DFT results

Rh2Ir3 (I4/mmm, no. 139) by DFT (r2SCAN) => cell volume 140.1 Å³, number of atoms in the cell 10
Hf2WAg (P4/mmm) by r2SCAN-L => unit cell volume 76.96 Å³, number of formula units Z 1
K2Zn2O3 (P21/c, no. 14) by PBE+D3(BJ) => unit cell volume (Z = 2) 212.2 Å³
YScMgCo (P4mm, no. 99) by DFT (r2SCAN) => volume of the unit cell (Z = 1) 87.12 Å³, volume per atom 21.78 Å³
LaAu3Al3 (Pmmn, no. 59) by DFT (r2SCAN) => volume of the unit cell (Z = 2) 272.4 Å³, volume per atom 19.46 Å³
C7H5ClO2Os (P21/c, no. 14) by r2SCAN+rVV10 => conventional cell volume 782.7 Å³, number of formula units Z 4
PbVO3 (P4mm) by DFT (r2SCAN) => unit-cell volume 68.00 Å³, number of formula units Z 1, volume per atom 13.60 Å³
SrSc2S3O (Cmc21, no. 36) by DFT-PBEsol => conventional cell volume (28 atoms) 529.1 Å³, volume per atom 18.90 Å³
ordered Sn0.5Ge0.5Te (Pm, no. 6) by B1WC => volume of the conventional unit cell 116.1 Å³, number of atoms in the cell 4, volume per atom 29.02 Å³
PbRuF6 (P-1) by DFT (r2SCAN) => volume of the conventional unit cell 124.0 Å³, number of atoms in the cell 8
ordered In0.25Ga0.5Al0.25As (Pm, no. 6) by DFT (LDA) => cell volume V 187.8 Å³, number of atoms in the cell 8
Cr3FeCo4 (Fmm2, no. 42) by PET-OMat-S (machine-learned potential) => unit cell volume 340.7 Å³, number of atoms in the cell 32